formula & space group & case & functional & remark & result \\
\hline
Tb3WO6(BO3) & P63 & (10-10) surface, ending in O over O and O & r2SCAN & 4f levels left out & height of occupied surface states above the valence-band maximum (VBM) 1.16 eV; isotropic surface stress f (tensile positive) -0.2 N/m \\
weberite-type La3TaO7 (101) surface & - & outermost layer a half layer of O, subsurface O and O & r2SCAN & - & height of occupied surface states above the valence-band maximum (VBM) 0.14 eV; isotropic surface stress f (tensile positive) 1.2 N/m \\
monoclinic Ca3AlN3 (100) surface & P21/c, No. 14 & outermost layer Ca, subsurface Ca and N & r2SCAN & - & height of occupied surface states above the valence-band maximum (VBM) 0.12 eV; unoccupied surface-state depth (E_c − E_ss) 2.04 eV; isotropic surface stress f (tensile positive) 0.6 N/m \\
tetragonal YCuOTe (101) surface & P4/nmm, No. 129 & outermost layer Te, subsurface CuO & r2SCAN & - & height of occupied surface states above the valence-band maximum (VBM) 0.71 eV; isotropic surface stress f (tensile positive) 0.4 N/m \\